Computed values

crystal, symmetry, functional, remark, net magnetisation per formula unit [μ_B]
rhombohedral NiF3, R-3c, AM05, -, 1.0
Ca1 Cs1 Sb1, P4/nmm, r2SCANh, -, 0.00
Hg2 S3 Zn1, Imm2, r²SCAN, -, 0.00
VCoP, Pnma, r²SCAN, -, 0.00
NiSiF6, P4/mmm, LDA, another spin order may be lower, 1.19
Eu1 F2, Fm-3m, GGA-PBE, -, 7.00
Ag1 Ce3 S6, Cmc2_1, r²SCAN, -, 0.00
Mn1 Nb1 O6 Pb2, Cm, r2SCAN+rVV10, -, 0.00
Hf1 Ni2 O6 Ti1, R3, PBEsol+U, another spin order may be lower, 4.0
Fe1 Ni1, R-3m, RPBE, -, 3.10
SnReS4, P3m1, r2SCAN+rVV10, another spin order may be lower, 0.90
Ti4RuGe, Cmc21, r²SCAN, -, 0.00